Calculated properties

crystal  space group  theory  result
GeB3O6  P21/c  r2SCAN  unit cell volume (40 atoms) 541.2 Å³
hexagonal zinc tin nitride (ZnSnN₂)  P-6m2, no. 187  LDA  unit cell volume (4 atoms) 56.73 Å³
orthorhombic Cu₂NiO₃  Pmmn, no. 59  r2SCAN  cell volume (Z = 2) 117.0 Å³
cubic Hf₃Os₄Sn  Im-3m, no. 229  r2SCAN  conventional cell volume 270.2 Å³; number of formula units Z 2
Cs2TlInBr4  P2/m  r2SCAN  volume of the conventional unit cell (8 atoms) 340.4 Å³
C14 ScOs₂  -  MACE-MPA-0 (a learned potential that was trained on PBE), at its own relaxed structure and not DFT's  cell volume V 201.5 Å³; number of atoms in the cell 12
tetragonal ZrPt₆Ag  P4/mmm, no. 123  PET-OMAD-S (machine-learned potential)  volume of the unit cell 124.6 Å³; number of formula units Z 1
Ga3CrTe6  P-1  r²SCAN+rVV10  unit cell volume (20 atoms) 611.2 Å³
rhombohedral TiAl₃O₆  R3, no. 146  PBE  volume of the unit cell (hexagonal axes) 279.0 Å³; number of formula units Z 3
tetragonal ordered Hf₀.₂₅Zr₀.₇₅S₂  I-42m, no. 121  PBEsol  volume of the conventional unit cell 481.8 Å³; number of atoms in the cell 24
orthorhombic LaIrPd  Imma, no. 74  PBEsol  conventional cell volume 225.3 Å³; number of atoms in the cell 12; volume per atom 18.78 Å³
TaTe2  R-3m  r²SCAN+rVV10  unit-cell volume (hexagonal axes) 497.0 Å³; number of formula units Z 6
LiAuGe2Cl6  Pa-3  r2SCAN  volume of the conventional unit cell 1038 Å³; number of formula units Z 4; volume per atom 25.94 Å³
rutile-type ruthenia  -  PET-MAD-S 1.6 (machine-learned potential)  conventional cell volume 62.38 Å³; number of formula units Z 2
WC-type vanadium(III) nitride  -  GFN1-xTB (tight binding)  volume of the unit cell 15.61 Å³; number of atoms in the cell 2
cubic Pd₃Al  Pm-3m, no. 221  EAM (force field)  unit cell volume (4 atoms) 60.63 Å³; volume per atom 15.16 Å³